Simulation summary

Q: What does r²SCAN+U give for Mn2V3WP6O24 in #1?
A: The P 3p PDOS per atom integrated over occupied states is 1.0, the band center ε_3p − E_VBM of occupied P states is -6.98 eV, the O 2p PDOS per atom integrated over occupied states is 5.0 and the band center ε_2p − E_VBM of occupied O states is -4.83 eV.

Task: estimate the r²SCAN+rVV10 result for Ga2HgSe2 in #166.
Answer: Hg 5d PDOS per atom integrated over occupied states 10, band center ε_5d − E_VBM of occupied Hg states -5.11 eV, Ga 4s PDOS per atom integrated over occupied states 1.1, band center ε_4s − E_VBM of occupied Ga states -6.79 eV, Ga 4p PDOS per atom integrated over occupied states 1.8 and Se 4p PDOS per atom integrated over occupied states 4.4

Task: estimate the r2SCAN result for Ir5Sr2B4 in #69.
Answer: Ir 5d PDOS per atom integrated over occupied states 8.0, iridium 5d band centre (filled states only, Fermi level at zero) -3.20 eV, B 2p PDOS per atom integrated over occupied states 2.6 and boron 2p band centre (filled states only, Fermi level at zero) -4.15 eV

Task: estimate the r2SCAN result for YPdCu4 in F-43m.
Answer: Y 4d PDOS per atom integrated over occupied states 2.4, yttrium 4d band centre (filled states only, Fermi level at zero) -2.83 eV, Pd 4d PDOS per atom integrated over occupied states 9.4, palladium 4d band centre (filled states only, Fermi level at zero) -2.77 eV, Cu 3d PDOS per atom integrated over occupied states 9.7 and copper 3d band centre (filled states only, Fermi level at zero) -3.19 eV

Task: estimate the r2SCAN result for RhPtO4 in #109.
Answer: Pt 5d PDOS per atom integrated over occupied states 7.5, platinum 5d band centre (filled states only, Fermi level at zero) -4.77 eV, Rh 4d PDOS per atom integrated over occupied states 7.0, rhodium 4d band centre (filled states only, Fermi level at zero) -3.59 eV, O 2p PDOS per atom integrated over occupied states 4.8 and oxygen 2p band centre (filled states only, Fermi level at zero) -4.73 eV

Q: What does r2SCAN give for Ni2ZrCaAs2 in #194?
A: The Zr 4d PDOS per atom integrated over occupied states is 3.1, the zirconium 4d band centre (filled states only, Fermi level at zero) is -2.77 eV, the Ni 3d PDOS per atom integrated over occupied states is 9.0, the nickel 3d band centre (filled states only, Fermi level at zero) is -1.90 eV, the As 4s PDOS per atom integrated over occupied states is 1.6 and the arsenic 4s band centre (filled states only, Fermi level at zero) is -11.80 eV.

Task: estimate the r2SCAN result for Sr-åkermanite (MgSr2Si2O7).
Answer: Si 3p PDOS per atom integrated over occupied states 0.9, band center ε_3p − E_VBM of occupied Si states -3.39 eV, O 2p PDOS per atom integrated over occupied states 5.3 and band center ε_2p − E_VBM of occupied O states -1.86 eV

Task: estimate the r2SCAN result for GaAg4Y5 in #123.
Answer: Y 4d PDOS per atom integrated over occupied states 2.1, yttrium 4d band centre (filled states only, Fermi level at zero) -1.97 eV, Ag 4d PDOS per atom integrated over occupied states 9.7, silver 4d band centre (filled states only, Fermi level at zero) -5.24 eV, Ga 4s PDOS per atom integrated over occupied states 1.2 and gallium 4s band centre (filled states only, Fermi level at zero) -6.42 eV

Q: What does r²SCAN+U give for NiSrO3 in #186?
A: The Ni 3d PDOS per atom integrated over occupied states is 8.0, the band center ε_3d − E_VBM of occupied Ni states is -3.78 eV, the O 2p PDOS per atom integrated over occupied states is 5.0 and the band center ε_2p − E_VBM of occupied O states is -2.42 eV.

Q: What does r2SCAN give for CsCl-type PuRu in Pm-3m?
A: The Pu 6d PDOS per atom integrated over occupied states is 2.4, the plutonium 6d band centre (filled states only, Fermi level at zero) is -2.63 eV, the Pu 5f PDOS per atom integrated over occupied states is 5.2, the plutonium 5f band centre (filled states only, Fermi level at zero) is -1.40 eV, the Ru 4d PDOS per atom integrated over occupied states is 7.2 and the ruthenium 4d band centre (filled states only, Fermi level at zero) is -2.39 eV.

Q: What does r²SCAN+U give for Gd2CuPo2O14S2 in #2?
A: The Po 6p PDOS per atom integrated over occupied states is 1.8, the band center ε_6p − E_VBM of occupied Po states is -4.21 eV, the S 3p PDOS per atom integrated over occupied states is 1.2, the band center ε_3p − E_VBM of occupied S states is -7.04 eV, the O 2p PDOS per atom integrated over occupied states is 4.9 and the band center ε_2p − E_VBM of occupied O states is -3.12 eV.

Q: What does r²SCAN+rVV10 give for MoW2Se2S4 in #156?
A: The W 5d PDOS per atom integrated over occupied states is 4.9, the band center ε_5d − E_VBM of occupied W states is -3.94 eV, the Mo 4d PDOS per atom integrated over occupied states is 5.3, the band center ε_4d − E_VBM of occupied Mo states is -2.87 eV, the Se 4p PDOS per atom integrated over occupied states is 4.2 and the band center ε_4p − E_VBM of occupied Se states is -3.39 eV.

Q: What does r2SCAN give for ZnPtSr in #129?
A: The Pt 5d PDOS per atom integrated over occupied states is 9.5, the platinum 5d band centre (filled states only, Fermi level at zero) is -2.94 eV, the Zn 3d PDOS per atom integrated over occupied states is 10 and the zinc 3d band centre (filled states only, Fermi level at zero) is -7.37 eV.

Q: What does r²SCAN+U give for Rb2PuI4Br2 in C2/m?
A: The Rb 4p PDOS per atom integrated over occupied states is 6.0, the band center ε_4p − E_VBM of occupied Rb states is -10.12 eV, the Pu 6d PDOS per atom integrated over occupied states is 2.4, the Pu 5f PDOS per atom integrated over occupied states is 5.0, the band center ε_5f − E_VBM of occupied Pu states is -1.98 eV and the I 5p PDOS per atom integrated over occupied states is 5.3.

Task: estimate the r²SCAN+U result for UTlBr4 in #15.
Answer: Br 4p PDOS per atom integrated over occupied states 5.3 and band center ε_4p − E_VBM of occupied Br states -3.05 eV

Task: estimate the r²SCAN+rVV10 result for α-ZnC2O4·2H2O.
Answer: Zn 3d PDOS per atom integrated over occupied states 10, band center ε_3d − E_VBM of occupied Zn states -3.82 eV, H 1s PDOS per atom integrated over occupied states 0.4, band center ε_1s − E_VBM of occupied H states -7.21 eV, C 2p PDOS per atom integrated over occupied states 1.9 and band center ε_2p − E_VBM of occupied C states -6.56 eV